According to DFT-r2SCAN, InSbS4 (space group Imma) has an electron effective mass mn* (density of states) of 0.52 m_e, an effective density of states in the conduction band at 300 K of 9.5e+18 cm^-3, an E_CB2 − E_CB1 of 0.24 eV, a hole mass of 1.0 m_e, a hole DOS mass mdh of 3.8 m_e and a 300 K effective density of valence-band states NV of 1.9e+20 cm^-3.
According to r2SCAN+U, V₅WP₆O₂₄ (space group P1, triclinic) has an electron effective mass mn* (density of states) of 17 m_e, an effective density of states in the conduction band at 300 K of 1.8e+21 cm^-3, a gap to the next-higher conduction band in the same spin channel of 0.00 eV, an energy offset to the CBM of the other spin channel of 0.17 eV, a hole DOS mass mdh of 18 m_e and a 300 K effective density of valence-band states NV of 1.9e+21 cm^-3.
At the r2SCAN+U level, La2MnFeO6 (space group C2/m) shows an electron effective mass mn* (density of states) of 3.9 m_e, an effective density of states in the conduction band at 300 K of 1.9e+20 cm^-3, a gap to the next-higher conduction band in the same spin channel of 0.29 eV, a hole mass of 1.1 m_e, a hole DOS mass mdh of 1.4 m_e and a 300 K effective density of valence-band states NV of 4.2e+19 cm^-3.
At the r2SCAN+rVV10 level, RbSrSb (space group Pnma) shows an electron effective mass mn* (density of states) of 0.22 m_e, an effective density of states in the conduction band at 300 K of 2.7e+18 cm^-3, an E_CB2 − E_CB1 of 0.26 eV, a hole mass of 4.2 m_e, a hole DOS mass mdh of 6.1 m_e and a 300 K effective density of valence-band states NV of 3.8e+20 cm^-3.